DFT results

Compound, Space group, Case, Theory, Remark, Result
scandium monogermanide, No. 141, -, r2SCAN meta-GGA, -, superconducting Tc (mu* = 0.10) 1.1 K; superconducting Tc (mu* = 0.16) 0.18 K
MgHfZrPd (1 0 1), No. 99, "top layer Pd, then Mg", r2SCAN meta-GGA, -, work function Φ 4.1 eV
C3H3CuN2, No. 14, -, r2SCAN+rVV10, -, density of states effective mass of holes 11 m_e; effective DOS Nv (T = 300 K) 8.9e+20 cm^-3; ΔE(VB1–VB2) 0.00 eV
Ba2CoTeO6, C2/m, -, r2SCAN+U, -, VB1–VB2 splitting in the spin channel of the VBM 0.00 eV
TiVMoO6, P42nm, -, r2SCAN+U, -, largest sphere-integrated spin magnetic moment 1.45 Bohr magnetons; average spin splitting within 1 eV below the valence band maximum 0.115 eV; mean spin-splitting energy over the first 1 eV of the unoccupied bands 0.095 eV; energy change from the most favourable altermagnetic order to the most favourable competing order 3.3 meV per magnetic atom
Y2RhIrAl, No. 44, -, r2SCAN meta-GGA, -, enthalpy of formation -1.0 eV/atom
Ce2PuN4, No. 55, -, r2SCAN meta-GGA, -, net magnetic moment μ 0.6 μ_B/atom
Li2SnF6, P42/mnm, holes, HSE06 with spin–orbit coupling, -, S at carrier concentration 1e+18 cm⁻³ and T = 900 K 813 uV/K; S at carrier concentration 1e+19 cm⁻³ and T = 900 K 615 uV/K; S at carrier concentration 1e+20 cm⁻³ and T = 900 K 418 uV/K; S at carrier concentration 1e+21 cm⁻³ and T = 900 K 228 uV/K
Mn3Cr3Sn2O16, No. 8, -, r2SCAN+U, -, bulk elastic modulus 142 GPa
La5Rh2, No. 15, -, r2SCAN meta-GGA, -, energy above the convex hull 8 meV per atom; cohesive energy per atom 4.90 eV/atom; mass per unit volume 7.01 g/cm^3
La4Zr3O12, No. 2, -, r2SCAN with spin–orbit coupling, -, spin-orbit-induced spin splitting in the valence band 0.00 meV; k-linear spin-splitting coefficient of the valence band 0.00 eV Å; spin splitting of the conduction band 0.00 meV; conduction band spin splitting parameter αc 0.00 eV Å
BiNbSe4, No. 143, -, r2SCAN+rVV10, the magnetic order is undecided, maximum local moment m_max 0.57 Bohr magnetons; saturation magnetization 0.07 T; magnitude of the spin polarisation of the Fermi-level density of states 68 %; energy by which FM order is favored over the best competing order 0.0 meV per magnetic atom
CaMgAu4, No. 12, -, r2SCAN meta-GGA, -, ρλ product along the least favorable axis 19.0 ×10⁻¹⁶ Ω m²
Zr2CoPdZn, No. 11, -, r2SCAN meta-GGA, -, ρλ product along the least favorable axis 39.6 ×10⁻¹⁶ Ω m²
Cu2HgGeSe2S2 (0 0 1), No. 5, "top layer Se, then Cu", r2SCAN meta-GGA, -, work function Φ 5.9 eV
In2GaAs2Bi, Cm, -, HSE06 hybrid DFT, doubtful: it includes the strain energy of another functional's geometry, enthalpy of formation -0.2 eV/atom
K2ZrWO6, No. 225, -, DFT (PBEsol), -, εs 133
In5Ga3Te3Se5, P1, "neutral Se vacancy (site 1 of 5), 32-atom cell, from the pure elements", HSE06+D3(BJ), doubtful: it includes the strain energy of another functional's geometry, E_f 2.9 eV
double perovskite Ca2AlNbO6, -, free holes, r2SCAN with spin–orbit coupling, -, S at carrier concentration 1e+18 cm⁻³ and T = 300 K 794 uV/K; S at carrier concentration 1e+19 cm⁻³ and T = 300 K 596 uV/K; S at carrier concentration 1e+20 cm⁻³ and T = 300 K 398 uV/K; S at carrier concentration 1e+21 cm⁻³ and T = 300 K 204 uV/K
Cr2Si4O11, No. 12, -, r2SCAN+U+rVV10, -, enthalpy of formation -2.7 eV/atom
HfZrTiNiPd3As4, No. 6, -, r2SCAN meta-GGA, -, average QTAIM atomic volume of Hf 13.5 Å^3; average QTAIM atomic volume of Zr 13.7 Å^3; average QTAIM atomic volume of Ti 10.6 Å^3; average QTAIM atomic volume of Ni 12.8 Å^3; average QTAIM atomic volume of Pd 18.2 Å^3; average QTAIM atomic volume of As 20.7 Å^3
CsTl2Mn3Cl9, No. 166, -, r2SCAN+U+rVV10, -, VB1–VB2 splitting in the spin channel of the VBM 0.00 eV
NaAsTi2O6, C2/m, -, r2SCAN+D3(BJ)-ATM, -, mean atomic volume 13 Å^3/atom
C12H9N2O5PV, P21/m, -, r2SCAN+rVV10, -, net magnetic moment μ 0.0 μ_B/atom